{"formula": "InGa2As3", "sg": "No. 156", "xc": "PW91", "volume of the conventional unit cell [Å³]": 156.0, "number of formula units Z": 1}